First-principles data

With HSE06 with spin–orbit coupling, we obtain for the Ge₀.₀₉₃₇₅Si₀.₉₀₆₂₅/Ge₀.₄₃₇₅Si₀.₅₆₂₅ interface, (001) orientation, at the in-plane lattice constant of Si a conduction band step from the first layer to the second layer of 0.125 eV, a valence band step from the second layer to the first layer of -0.355 eV, a calculated band gap of the first layer of 1.046 eV and a calculated band gap of the second layer of 0.816 eV. Calculations on the GaSb₀.₅As₀.₅/Al₀.₃₁₂₅Ga₀.₆₈₇₅As₀.₇₅Sb₀.₂₅ interface, (001) orientation, at the in-plane lattice constant of In₀.₅₆₂₅Ga₀.₄₃₇₅As with HSE06 with spin–orbit coupling yield a conduction band step from the first layer to the second layer of 0.0714 eV, a valence band step from the second layer to the first layer of 0.224 eV, a calculated band gap of the first layer of 0.719 eV and a calculated band gap of the second layer of 1.01 eV. With a dielectric-dependent hybrid with spin–orbit coupling, we obtain for β-Al0.5In0.25Ga1.25O3/β-Al1.25In0.5Ga0.25O3 on β-Al1.25In0.5Ga0.25O3(−201) a conduction band step from the first layer to the second layer of 0.400 eV, a calculated band gap of the first layer of 5.117 eV and a calculated band gap of the second layer of 5.589 eV. With HSE06 with spin–orbit coupling, we obtain for the Ga₀.₆₂₅Al₀.₃₇₅N/In₀.₀₆₂₅Al₀.₆₈₇₅Ga₀.₂₅N interface, (0001) orientation, at the in-plane lattice constant of AlN a conduction band step from the first layer to the second layer of 0.157 eV, a calculated band gap of the first layer of 4.133 eV and a calculated band gap of the second layer of 4.302 eV. Calculations on β-In0.25Ga1.75O3/β-Al1.5In0.5O3 on β-Ga2O3(001) with a dielectric-dependent hybrid with spin–orbit coupling yield a conduction band step from the first layer to the second layer of 0.951 eV, a calculated band gap of the first layer of 4.863 eV and a calculated band gap of the second layer of 6.107 eV. With HSE06 with spin–orbit coupling, we obtain for In0.3125Ga0.6875As0.25Sb0.75/InAs on InAs(001) a conduction band step from the first layer to the second layer of -0.553 eV, a valence band step from the second layer to the first layer of 0.539 eV, a calculated band gap of the first layer of 0.313 eV and a calculated band gap of the second layer of 0.300 eV. Calculations on the GaP0.875As0.125/Al0.9375Ga0.0625As0.0625P0.9375 interface, (001) orientation, at the in-plane lattice constant of GaP0.875As0.125 with HSE06 with spin–orbit coupling yield a conduction band step from the first layer to the second layer of -0.563 eV, a valence band step from the second layer to the first layer of 0.604 eV, a calculated band gap of the first layer of 2.149 eV and a calculated band gap of the second layer of 2.190 eV. Calculations on the In₀.₈₇₅Al₀.₀₆₂₅Ga₀.₀₆₂₅P/GaSb₀.₅As₀.₅ interface, (001) orientation, at the in-plane lattice constant of InP with HSE06 with spin–orbit coupling yield a conduction band step from the first layer to the second layer of 0.083 eV, a valence band step from the second layer to the first layer of -0.798 eV, a calculated band gap of the first layer of 1.456 eV and a calculated band gap of the second layer of 0.741 eV. With a dielectric-dependent hybrid with spin–orbit coupling, we obtain for the β-AlGa₀.₇₅In₀.₂₅O₃/β-Al₁.₂₅In₀.₅Ga₀.₂₅O₃ interface, (2̄01) orientation, at the in-plane lattice constant of β-Ga₂O₃ a conduction band step from the first layer to the second layer of 0.016 eV, a calculated band gap of the first layer of 5.746 eV and a calculated band gap of the second layer of 5.586 eV. With HSE06 with spin–orbit coupling, we obtain for In0.0625Ga0.9375As0.75Sb0.25/AlAs0.6875Sb0.3125 on In0.375Ga0.625As(001) a conduction band step from the first layer to the second layer of 0.463 eV, a valence band step from the second layer to the first layer of 0.404 eV, a calculated band gap of the first layer of 0.731 eV and a calculated band gap of the second layer of 1.599 eV. Calculations on the InSb0.3125As0.6875/Al0.9375In0.0625Sb interface, (001) orientation, at the in-plane lattice constant of Al0.9375In0.0625Sb with HSE06 with spin–orbit coupling (remark: a layer has next to no gap) yield a conduction band step from the first layer to the second layer of 1.40 eV, a valence band step from the second layer to the first layer of 0.112 eV and a calculated band gap of the second layer of 1.52 eV. Calculations on SrTiO3/NaSbO3 on NdGaO3(001) with a dielectric-dependent hybrid with spin–orbit coupling (remark: this method failed a lab check: barrier for electrons) yield a conduction band step from the first layer to the second layer of -1.08 eV. Calculations on GaAs/In0.1875Ga0.8125As0.75P0.25 on GaAs(001) with HSE06 with spin–orbit coupling yield a conduction band step from the first layer to the second layer of -0.0529 eV, a valence band step from the second layer to the first layer of 0.0629 eV, a calculated band gap of the first layer of 1.30 eV and a calculated band gap of the second layer of 1.31 eV. Calculations on the ZnO/Mg₀.₀₆₂₅Cd₀.₀₆₂₅Zn₀.₈₇₅O interface, (101̄0) orientation, at the in-plane lattice constant of ZnO with HSE06 with spin–orbit coupling yield a conduction band step from the first layer to the second layer of -0.0675 eV, a calculated band gap of the first layer of 2.47 eV and a calculated band gap of the second layer of 2.44 eV. With HSE06 with spin–orbit coupling, we obtain for In0.5Ga0.5As/In0.5Al0.3125Ga0.1875As0.3125P0.6875 on InP(001) a conduction band step from the first layer to the second layer of 0.587 eV, a valence band step from the second layer to the first layer of 0.338 eV, a calculated band gap of the first layer of 0.652 eV and a calculated band gap of the second layer of 1.58 eV. With HSE06 with spin–orbit coupling, we obtain for the AlAs/In₀.₂₅Ga₀.₇₅As₀.₅P₀.₅ interface, (001) orientation, at the in-plane lattice constant of GaAs a conduction band step from the first layer to the second layer of -0.0587 eV, a valence band step from the second layer to the first layer of -0.356 eV, a calculated band gap of the first layer of 1.97 eV and a calculated band gap of the second layer of 1.56 eV. With HSE06 with spin–orbit coupling, we obtain for the In₀.₀₆₂₅Ga₀.₉₃₇₅As₀.₇₅P₀.₂₅/In₀.₂₅Al₀.₂₅Ga₀.₅P interface, (001) orientation, at the in-plane lattice constant of AlP₀.₇₅Sb₀.₂₅ a conduction band step from the first layer to the second layer of 0.101 eV, a valence band step from the second layer to the first layer of 0.461 eV, a calculated band gap of the first layer of 1.46 eV and a calculated band gap of the second layer of 2.02 eV. Calculations on the Ga₀.₅₆₂₅In₀.₄₃₇₅Sb/Al₀.₅In₀.₅Sb interface, (001) orientation, at the in-plane lattice constant of In₀.₂₅Al₀.₇₅Sb with HSE06 with spin–orbit coupling yield a conduction band step from the first layer to the second layer of 0.583 eV, a valence band step from the second layer to the first layer of 0.205 eV, a calculated band gap of the first layer of 0.256 eV and a calculated band gap of the second layer of 1.04 eV. With HSE06 with spin–orbit coupling, we obtain for the Ga₀.₅₆₂₅Al₀.₄₃₇₅N/Ga₀.₁₂₅Al₀.₈₇₅N interface, (0001) orientation, at the in-plane lattice constant of GaN a conduction band step from the first layer to the second layer of 0.606 eV, a calculated band gap of the first layer of 4.003 eV and a calculated band gap of the second layer of 4.799 eV. With HSE06 with spin–orbit coupling, we obtain for the Al₀.₂₅In₀.₇₅As/GaSb₀.₃₁₂₅As₀.₆₈₇₅ interface, (001) orientation, at the in-plane lattice constant of InP a conduction band step from the first layer to the second layer of 0.138 eV, a valence band step from the second layer to the first layer of -0.388 eV, a calculated band gap of the first layer of 0.878 eV and a calculated band gap of the second layer of 0.628 eV. Calculations on the Al₀.₁₂₅Ga₀.₈₇₅As₀.₈₁₂₅P₀.₁₈₇₅/Al₀.₅Ga₀.₅As₀.₉₃₇₅P₀.₀₆₂₅ interface, (001) orientation, at the in-plane lattice constant of Al₀.₅Ga₀.₅P with HSE06 with spin–orbit coupling yield a conduction band step from the first layer to the second layer of -0.176 eV, a valence band step from the second layer to the first layer of 0.155 eV, a calculated band gap of the first layer of 1.66 eV and a calculated band gap of the second layer of 1.63 eV. Calculations on the GaSb/Zn₀.₈₁₂₅Hg₀.₁₈₇₅Te interface, (110) orientation, at the in-plane lattice constant of GaSb with HSE06 with spin–orbit coupling (remark: this method failed a lab check: barrier for electrons) yield a conduction band step from the first layer to the second layer of 0.319 eV. Calculations on the KTaO₃/Ag₀.₅K₀.₅TaO₃ interface, (001) orientation, at the in-plane lattice constant of KTaO₃ with a dielectric-dependent hybrid with spin–orbit coupling (remark: this method failed a lab check: barrier for electrons) yield a conduction band step from the first layer to the second layer of 0.076 eV. With HSE06 with spin–orbit coupling, we obtain for Al0.9375Ga0.0625As0.1875P0.8125/Al0.5Ga0.5P on GaP(001) a conduction band step from the first layer to the second layer of 0.274 eV, a valence band step from the second layer to the first layer of -0.0879 eV, a calculated band gap of the first layer of 2.03 eV and a calculated band gap of the second layer of 2.21 eV.